| Formula | Space group | Case | Theory | Result |
|---|---|---|---|---|
| CaAg2Zn | Cmcm | - | r²SCAN | energy above hull 43 meV/atom; cohesive energy 2.54 eV/atom; states at Fermi level 0.38 per eV per atom; unenhanced Sommerfeld coefficient 3.56 mJ/(mol K²); density 6.21 g/cm³ |
| monoclinic K2SmP2S7 | C2 | - | r2SCAN+rVV10 | vibrational entropy (50 K) 50 J/(mol K); vibrational entropy (100 K) 136 J/(mol K); vibrational entropy (200 K) 272 J/(mol K); vibrational entropy (298 K) 371 J/(mol K); vibrational entropy (600 K) 564 J/(mol K); vibrational entropy (1000 K) 714 J/(mol K) |
| tetragonal Ba5O4 | I4/m | - | r2SCAN+rVV10 | energy above hull 62 meV/atom; cohesive energy 4.96 eV/atom; states at Fermi level 0.31 per eV per atom; unenhanced Sommerfeld coefficient 6.66 mJ/(mol K²); density 5.80 g/cm³ |
| cubic NbMnCo2 | Fm-3m | - | r2SCAN, quasi-harmonic to first order, at constant pressure, with the electrons' part, if any | heat capacity at constant pressure at 300 K by r2SCAN 94.0 J/(mol K) |
| tetragonal IrRh2 (001) | I41/amd | 11.4 Å film | PBEsol+DMFT | electronic heat capacity coefficient γ 9.273 mJ/(mol K²) |
| tetragonal Sc2FeAg | P4/mmm | - | r²SCAN | energy above hull 76 meV/atom; cohesive energy 4.02 eV/atom; states at Fermi level 0.84 per eV per atom; unenhanced Sommerfeld coefficient 7.96 mJ/(mol K²); density 5.81 g/cm³ |
| tetragonal Nb4O5 | P42/nmc | - | r²SCAN | vibrational entropy (50 K) 4.5 J/(mol K); vibrational entropy (100 K) 27.0 J/(mol K); vibrational entropy (200 K) 93.6 J/(mol K); vibrational entropy (298 K) 154.8 J/(mol K); vibrational entropy (600 K) 290.7 J/(mol K); vibrational entropy (1000 K) 400.5 J/(mol K) |
| tetragonal Sr3Mn2O6 | I4/mmm | - | r2SCAN+U | isochoric heat capacity (50 K) 34 J/(mol K); isochoric heat capacity (100 K) 104 J/(mol K); isochoric heat capacity (200 K) 189 J/(mol K); isochoric heat capacity (298 K) 227 J/(mol K); isochoric heat capacity (600 K) 261 J/(mol K); isochoric heat capacity (1000 K) 270 J/(mol K) |